Compound; Space group; Method; Result
cubic Nb6NiIr; Pm-3; r2SCAN meta-GGA; "nearest-neighbour spacing d(Nb–Nb) 2.55 Å; Nb–Ir nearest-neighbor distance 2.86 Å; Nb–Ni nearest-neighbor distance 2.86 Å"
tetragonal MnCo5; P4/mmm; r2SCAN meta-GGA; "nearest-neighbour spacing d(Co–Co) 2.42 Å; Mn–Co nearest-neighbor distance 2.51 Å"
WFePt4; P4/mmm; r2SCAN meta-GGA; "Fe–Pt nearest-neighbor distance 2.65 Å; W–Pt nearest-neighbor distance 2.74 Å"
monoclinic CaAl4Si2O11; Cc; r2SCAN meta-GGA; "Al–O nearest-neighbor distance 1.72 Å; Si–O nearest-neighbor distance 1.75 Å; Ca–O nearest-neighbor distance 2.57 Å"